DFT results

When RuCeAsO (#129) is calculated with PET-OMat-S (machine-learned potential), the volume of the unit cell is 136.2 Å³ and the number of atoms in the cell is 8.